Simulation summary

La1 O1 Sb1 (space group C2/m) | DFT (r2SCAN) | R at λ = 450 nm: 42 % | R at λ = 550 nm: 36 % | R at λ = 633 nm: 30 % | R at λ = 650 nm: 33 %
Y6AlGaN2 (space group Fm-3m) | DFT-PBEsol | lowest zone-centre optic mode frequency (negative when imaginary): 46.47 cm-1